Simulation summary

Formula & Space group & System & Method & Result & expt. \\
\hline
CoNi & I4₁/amd & - & DFT (r2SCAN) & density ρ 9.20 g/cc; energy above the convex hull of competing phases 17 meV/atom; atomization energy per atom 4.67 eV per atom; N(EF) 0.76 per eV per atom & - \\
Hg₂PuF₄ & C2/m & - & r2SCAN+U & Pu-site μ_spin magnitude (incl. SOC) 3.75 μ_B; net spin magnetisation including spin-orbit coupling 4.37 μB per formula unit & - \\
Na₂ErYSe₄ & P2/m & - & r2SCAN+rVV10 shifted to the HSE06 gap & n(589 nm, E ⊥ ab) 2.39; n (E ∥ b, λ = 589 nm) 2.56; a-axis refractive index at 589 nm 2.56 & - \\
AgCuGaF6 & C2/c & at 300 K & DFT (r2SCAN) & κ_lat (a axis) 1.4 W m⁻¹ K⁻¹; lattice contribution to the b-axis thermal conductivity 1.5 W m⁻¹ K⁻¹; c-axis lattice thermal conductivity 0.73 W m⁻¹ K⁻¹ & - \\
Ni3Cu & P-6m2 & - & DFT (r2SCAN) & magnetic moment 0.50 Bohr magnetons per atom & - \\
Pd₂Al₁₃ & P1̄ & - & DFT (r2SCAN) & stiffness matrix element C24 2.1 GPa; stiffness matrix element C25 -3.1 GPa; stiffness matrix element C26 5.1 GPa; stiffness matrix element C34 1.2 GPa; stiffness matrix element C35 15.2 GPa; stiffness matrix element C36 2.3 GPa & - \\
α-K₂Hg₃Sn₂S₈ & - & - & hybrid DFT (HSE06) & calculated minimum direct band gap 2.89 eV; bandgap calculated with spin–orbit coupling (SOC) 2.13 eV; calculated min. direct gap (incl. SOC) 2.89 eV & band gap = 2.39 eV (α, orthorhombic) \\
Ca(OH)F & Pmn2₁ & - & r2SCAN shifted to the HSE06 gap & direct absorption edge (α = 1 μm⁻¹) 6.99 eV; calculated excess of the optical onset over the energy gap 0.05 eV; direct absorption edge (α = 10 μm⁻¹) 8.70 eV; α at 589 nm (direct transitions only) 0.00 per μm; ideal solar conversion efficiency of a 0.5 micron thick PV cell without phonon-assisted absorption 0.0 % & - \\